PuAm2O6 (P-3m1)
functional: r2SCAN meta-GGA
formation energy: -3.26 eV per atom

NiAs-type CrSe (No. 194)
functional: r2SCAN meta-GGA
formation energy: -0.69 eV per atom

monoclinic PdP2S4 (No. 14), non-spin-polarized
functional: r2SCAN+rVV10
formation energy: -0.22 eV per atom

monoclinic CuZnCoF6 (No. 15)
functional: r2SCAN+U
formation energy: -2.22 eV per atom

trigonal BaCa2Te3 (No. 164)
functional: r2SCAN+rVV10
formation energy: -1.96 eV per atom

monoclinic BaYCoMnO5 (No. 8)
functional: r2SCAN+U
formation energy: -2.62 eV per atom

Ba3Zr2S7 (I4/mmm)
functional: r2SCAN+rVV10
formation energy: -2.21 eV per atom

orthorhombic La3Ni2Sn2 (No. 71)
functional: r2SCAN meta-GGA
formation energy: -0.60 eV per atom